Simulation summary

## CaZn3Se3Te (space group R3m, No. 160)
PET-OMat-S (machine-learned potential) results
formation energy: -0.85 eV per atom

## Ba2B2O5 (space group P-1), at 300 K
r2SCAN results
κ_L along a: 1.8 W m-1 K-1
κ_L along b: 1.1 W m-1 K-1
c-axis phonon thermal conductivity k_ph: 1.3 W m-1 K-1

## CoAu5 (space group Cmmm)
SevenNet-l3i5 (machine-learned potential) results
remark: not the ground state; doubtful: it relaxed to a cell whose proportions differ from the given one's by over 8%
G_VRH: 15.94 GPa
Hill-averaged Young's modulus: 46.15 GPa
Voigt-Reuss-Hill Poisson ratio ν_VRH: 0.447
longitudinal sound velocity v_l (polycrystalline): 3.120 km s⁻¹
S-wave velocity of the polycrystalline material: 0.963 km s⁻¹
Debye temperature from elastic wave velocities: 127.5 K

## I-42d AgInSe2(103) on P63/mmc MoS2(0001)
r²SCAN+rVV10 results
work of separation W_sep: 0.23 J/m²
minimum atom–atom distance between film and substrate: 3.13 Å
interface dipole: -0.01 eV

## Rb2IrBr2Cl4 (space group I4/mmm, No. 139)
r²SCAN+rVV10 results
total magnetic moment per atom: 0.11 μB per atom

## CsVP2O7 (space group P2_1/c, No. 14)
r²SCAN+U results
valence-band effective DOS at 300 K: 1.1e+21 cm^-3
spacing between the uppermost valence band and the next one of like spin: 0.00 eV
energy distance to the opposite-spin VBM: 1.66 eV

## MgSc2CAs (space group P4/mmm), on the lattice of MgSc2CSb
SevenNet-0 (machine-learned potential) results
remark: without LO-TO splitting
highest Γ-point phonon frequency: 416 cm^-1

## C6H11NO2 (space group P-1, No. 2)
r²SCAN+rVV10 results
C 2p orbital occupancy per atom: 2.7
centroid of the occupied C 2p PDOS (E_VBM = 0): -4.24 eV
H 1s orbital occupancy per atom: 0.6
centroid of the occupied H 1s PDOS (E_VBM = 0): -5.01 eV
O 2p orbital occupancy per atom: 4.7
centroid of the occupied O 2p PDOS (E_VBM = 0): -2.35 eV

## Na4FeO4 (space group P-1, No. 2)
r²SCAN+U and HSE06 results
frequency ω of the strongest infrared-active mode: 624 cm^-1
IR intensity of the most intense mode: 951 km/mol
total integrated IR intensity: 3552 km/mol
wavenumber of the highest-lying longitudinal polar phonon: 732 cm^-1

## (011)-oriented Cs(NH3)OH surface (space group P2_1/c, No. 14), terminated by H (out of NH2O), with NHO (out of NH2O) and CsH beneath
r²SCAN+rVV10 results
displacement of surface hydrogen atoms away from the middle of the slab: 0.17 Å

## Nb2VRu (space group P4/mmm)
r2SCAN results
⟨V_Bader⟩(Nb): 15.6 Å^3
⟨V_Bader⟩(V): 12.6 Å^3
⟨V_Bader⟩(Ru): 19.0 Å^3

## TaRuRhPd (space group Pmmm, No. 47)
r2SCAN results
Ta-5d N(E_F) per eV per Ta atom: 0.23
Ru-4d N(E_F) per eV per Ru atom: 0.96
Rh-4d N(E_F) per eV per Rh atom: 0.76
Pd-4d N(E_F) per eV per Pd atom: 0.35

## PdPtCuZn (space group F-43m)
r2SCAN results
nearest-neighbour bond length d(Pd–Cu): 2.60 Å
nearest-neighbour bond length d(Pd–Zn): 2.60 Å
nearest-neighbour bond length d(Pt–Cu): 2.60 Å

## CsRb2Ca2Br7 (space group I4/mmm, No. 139)
r²SCAN+rVV10 results
DOS effective mass m_d* of the conduction band: 0.39 m_0
N_c at 300 K: 6.1e+18 cm^-3
spacing of the two lowest CBs: 0.18 eV
hole effective mass: 3.4 m_0
DOS effective mass m*_DOS (holes): 4.3 m_0
valence-band effective DOS at 300 K: 2.2e+20 cm^-3

## Hf2Co2Zn (space group Immm)
r2SCAN results
mean atomic volume: 15.2 Å3/atom

## Ba2NiP (space group R3m, No. 160), La incorporated on the Ba sublattice (site 2 of 2), sublattice concentration 1/14
vdW-DF-cx results
remark: doubtful: it includes the strain energy of another functional's geometry
energy of substitution: -0.25 eV